r²SCAN run on Mg₂ZnAs₂ (P3m1) finished: volume = 20 Å³ per atom